r²SCAN+rVV10 gives Pb<sub>4</sub>GeTe<sub>5</sub> in I4 an electron density of states mass of 0.76 m_e, an effective density of conduction states at 300 K of 1.7e+19 per cm³, a distance to the next conduction band of 0.24 eV, a hole mass of 0.20 m_e, a hole density of states mass of 0.84 m_e and an effective density of valence states at 300 K of 1.9e+19 per cm³. r²SCAN+rVV10 gives Pm-3n Nb3Ge(111) on R-3m Bi2Te3(0001) (remark: this method failed a lab check: work of separation) a work of separation of 2.01 J/m². r²SCAN shifted to the HSE06 gap predicts that Cs<sub>3</sub>AgF<sub>5</sub> in P4/mbm has an onset of direct absorption at 1 per μm of 4.24 eV, a computed onset above band gap of 1.26 eV, an onset of direct absorption at 10 per μm of 4.97 eV, a direct absorption at 589 nm of 0.00 per μm and an efficiency of an ideal solar cell 0.5 μm thick by direct absorption of 0.2 %. r²SCAN gives defect chalcopyrite CdGa<sub>2</sub>S<sub>4</sub> in I-4 (evaluated at temperature T = 600 K) a lattice thermal conductivity within one 100 nm grain (a) of 1.9 W/(m K), a lattice thermal conductivity within one 100 nm grain (b) of 1.9 W/(m K) and a lattice thermal conductivity within one 100 nm grain (c) of 2.0 W/(m K). r²SCAN predicts that SmPS<sub>4</sub> in I4<sub>1</sub>/acd has an electron density of states mass of 4.2 m_e, an effective density of conduction states at 300 K of 2.1e+20 per cm³, a distance to the next conduction band of 0.00 eV, a hole mass of 1.9 m_e, a hole density of states mass of 2.8 m_e and an effective density of valence states at 300 K of 1.2e+20 per cm³. r²SCAN gives FeIr2 in Cm a resistivity times mean free path along worst axis of 21.9 ×10⁻¹⁶ Ω m². r²SCAN gives HfRu<sub>3</sub>Al<sub>2</sub> in P4/mmm a volume of 15 Å³/atom. r²SCAN gives SmSbO4 in P21/c (remark: 4f levels left out) a computed band gap of 3.2 eV. PBEsol+DMFT gives Fe<sub>2</sub>AgIn<sub>3</sub> in P4/mmm a largest lasting moment of a d shell in the paramagnet of 1.578 μB, a largest instantaneous moment of a d shell of 2.176 μB and a mass enhancement of the quasiparticles of 3.346. CCSD(T) embedded in RPA+ predicts that As migration by the interstitial mechanism in AlN (wurtzite, charge -1) (remark: this method missed its lab check) has a migration barrier (in all three dimensions) of 1.69 eV. r²SCAN+D3(BJ) gives Zr<sub>3</sub>SSe<sub>3</sub>Te<sub>2</sub> in P3m1 (under biaxial strain of +1.2% in the (0001) plane) a density of states within about 0.2 eV of the Fermi level of 0.148 states/eV per atom, an energy relative to the unstrained cell of 2.688 meV/atom and a mean in-plane stress, positive in tension of 1.286 GPa. r²SCAN, harmonic predicts that SrAu<sub>4</sub>Zn<sub>6</sub> in P-6m2 has a lowest optical phonon at Γ (negative if imaginary) by r2SCAN of 32 cm⁻¹, a highest phonon at Γ without the LO shift by r2SCAN of 176 cm⁻¹, a lowest phonon among the waves that double the cell (negative if imaginary) by r2SCAN of 26 cm⁻¹, a most imaginary phonon (negative, or 0 if there is none) by r2SCAN of 0 cm⁻¹, a top of the phonon spectrum by r2SCAN of 195 cm⁻¹ and a mean phonon frequency by r2SCAN of 110 cm⁻¹. r²SCAN gives Li2SeO4·H2O in P21 a rms displacement along one axis at 0 K (Li) of 0.084 Å, a rms displacement along one axis at 0 K (H) of 0.157 Å, a rms displacement along one axis at 0 K (Se) of 0.041 Å and a rms displacement along one axis at 0 K (O) of 0.071 Å. r²SCAN+rVV10 gives BiSnBS4 in P21 (remark: without LO-TO splitting) a highest zone-center phonon frequency of 889 cm-1. GGA-PBEsol gives Pd<sub>4</sub>Cd<sub>3</sub>Al in I4/mmm a volume of 16 Å³/atom. r²SCAN+rVV10 gives HgSbP in P3m1 a bulk over shear modulus of 2.30, a longitudinal sound speed of 2.72 km/s, a transverse sound speed of 1.43 km/s, a mean sound speed of 1.60 km/s, a Debye temperature of 165 K and a minimum lattice thermal conductivity of 0.37 W/(m K).